compound & space group & method & remark & result \\
\hline
Sc2SeS2 & Immm & HSE06 hybrid DFT & - & unit cell volume (Z = 2) 228.0 Å³ \\
DyAgIn2 & I4/mmm & r2SCAN meta-GGA & - & unit-cell volume (Z = 4) 364.3 Å³ \\
Nb8Te3 & R-3m & rev-vdW-DF2 & - & unit cell volume (hexagonal axes) 654.1 Å³; number of atoms in the cell 33; volume per atom 19.82 Å³ \\
MnP-type CrP & Pnma & DFT (PBEsol) & - & unit cell volume 93.84 Å³; number of formula units Z 4; volume per atom 11.73 Å³ \\
AgPtCu & P3m1 & DFT (PBE) & - & unit cell volume 45.31 Å³; number of atoms in the cell 3 \\
body-centered tetragonal indium metal & - & PET-OMat-S (machine-learned potential) & doubtful & volume of the unit cell (2 atoms) 55.32 Å³; volume per atom 27.66 Å³ \\
Li6CaCu & P4/mmm & r2SCAN meta-GGA & - & volume of the conventional unit cell (8 atoms) 167.8 Å³ \\
silver dithionate & C2/m & rev-vdW-DF2 & - & cell volume V (Z = 4) 315.7 Å³ \\
CaMg5As4 & P-3m1 & optB88-vdW & - & volume of the unit cell (10 atoms) 226.2 Å³ \\
CaLaRu4Ge4 & P4/mmm & DFT (PBEsol) & - & unit cell volume 180.6 Å³; number of atoms in the cell 10 \\
Bi2Cu2Se5 & R-3m & r²SCAN+rVV10 & - & unit cell volume (hexagonal axes) 2683 Å³; number of atoms in the cell 108 \\
β-germanium(IV) nitride & - & vdW-DF-cx & - & unit cell volume 174.0 Å³; number of atoms in the cell 14 \\
LuScAl2O6 & I-42m & DFT (PBEsol) & - & cell volume 190.9 Å³; number of formula units Z 2; volume per atom 9.546 Å³ \\
Nb2B & R3m & r2SCAN meta-GGA & - & cell volume V (hexagonal axes) 256.4 Å³; number of formula units Z 6 \\
LiAl3 & P4/mmm & r2SCAN meta-GGA & - & volume of the unit cell 130.2 Å³; number of formula units Z 2 \\
Al3P2As & I-4m2 & Hartree-Fock & - & cell volume V 261.2 Å³; number of atoms in the cell 12; volume per atom 21.77 Å³ \\